First-principles data

K2RuCl2F4 (C2/m) by DFT-r2SCAN -> unit cell volume (Z = 2) 392.2 Å³
Sc₃O₃N (P2₁/m, no. 11) by DFT-r2SCAN -> unit cell volume 160.7 Å³, number of formula units Z 2, volume per atom 11.48 Å³
Ni3Fe4Cu (Cmmm) by DFT-PBEsol -> unit cell volume 174.3 Å³, number of atoms in the cell 16
Ca₂Na₃Cl₇ (I4/mmm, no. 139) by MACE-MPA-0 (machine-learned potential) -> unit cell volume 732.0 Å³, number of atoms in the cell 24
LaAsS (Pnma, no. 62) by DFT-r2SCAN -> unit cell volume 288.2 Å³, number of atoms in the cell 12
WHg₂O₄ (C2/c, no. 15) by r2SCAN+rVV10 -> unit cell volume (Z = 4) 446.2 Å³
AlB₇N₈ (Imm2, no. 44) by PBE+D3(BJ) -> unit cell volume (32 atoms) 310.6 Å³, volume per atom 9.707 Å³
InTl (I4₁md, no. 109) by DFT-r2SCAN -> unit cell volume (8 atoms) 230.2 Å³, volume per atom 28.78 Å³
TlCl (Pm3̄m, no. 221) by r2SCAN+rVV10 -> unit cell volume 54.70 Å³, number of atoms in the cell 2
TiGe₂N₄ (R3̄m, no. 166) by DFT-r2SCAN -> unit cell volume (hexagonal axes, 21 atoms) 240.9 Å³
In₂GeSe₂ (R3m, no. 160) by r2SCAN+rVV10 -> unit cell volume (hexagonal axes, 30 atoms) 844.2 Å³
CdIr₃V₂ (P4/mmm, no. 123) by DFT-r2SCAN -> unit cell volume (Z = 1) 88.55 Å³
ScAl6GaP8 (P3m1) by DFT-PBEsol -> unit cell volume 336.0 Å³, number of formula units Z 1
In₃Lu (Pm3̄m, no. 221) by DFT-PBE -> unit cell volume (4 atoms) 98.08 Å³
TlOCN (Ima2, no. 46) by DFT-r2SCAN -> unit cell volume (Z = 4) 283.7 Å³, volume per atom 17.73 Å³
PdCo₂Y₃ (P4/mmm, no. 123) by SevenNet-0 (machine-learned potential) -> unit cell volume 117.8 Å³, number of atoms in the cell 6, volume per atom 19.64 Å³
Al₂Ra₃N₄ (Pnna, no. 52) by DFT-PBEsol -> unit cell volume 663.8 Å³, number of atoms in the cell 36
AlLi₅HF₇ (P2₁3, no. 198) by DFT-r2SCAN -> unit cell volume 531.4 Å³, number of atoms in the cell 56
WO₂Cl₂ (Pmc2₁, no. 26) by DFT (LDA) -> unit cell volume (10 atoms) 222.5 Å³
GeBiSe3 (R-3) by rev-vdW-DF2 -> unit cell volume (hexagonal axes) 834.9 Å³, number of formula units Z 6
YAlN2 (C2/m) by DFT-PBEsol -> unit cell volume (24 atoms) 281.3 Å³
KFeCr2O8 (C2/m) by r2SCAN+U -> unit cell volume (24 atoms) 363.4 Å³
Er2BiN2 (I4/mmm) by SevenNet-l3i5 (machine-learned potential) -> unit cell volume 181.0 Å³, number of atoms in the cell 10
Al₂Sc₂YN₅ (R3m, no. 160) by MACE-MPA-0 (machine-learned potential) -> unit cell volume (hexagonal axes) 327.7 Å³, number of formula units Z 3, volume per atom 10.92 Å³
AlCo₃Mn₅Nb₃ (P3m1, no. 156) by PET-OMat-S (machine-learned potential) -> unit cell volume (12 atoms) 153.4 Å³
AlIrZr (Pnma, no. 62) by DFT-r2SCAN -> unit cell volume 208.0 Å³, number of formula units Z 4, volume per atom 17.33 Å³
Pm2SCl2 (R-3m) by rev-vdW-DF2 -> unit cell volume (hexagonal axes, Z = 3) 384.1 Å³, volume per atom 25.61 Å³
SnLi₂K₂Te₄ (C222, no. 21) by rev-vdW-DF2 -> unit cell volume (18 atoms) 623.3 Å³
Yb(NH2)2 (I41/amd) by DFT-r2SCAN -> unit cell volume (28 atoms) 274.1 Å³, volume per atom 9.790 Å³
TlRb₄Br₅ (I4/m, no. 87) by r2SCAN+rVV10 -> unit cell volume 783.8 Å³, number of formula units Z 2
NbHfO₄ (P4̄m2, no. 115) by PET-OMAD-S (machine-learned potential) -> unit cell volume (Z = 1) 63.32 Å³
CdLiKS₂ (P3m1, no. 156) by DFT (LDA) -> unit cell volume (Z = 1) 107.8 Å³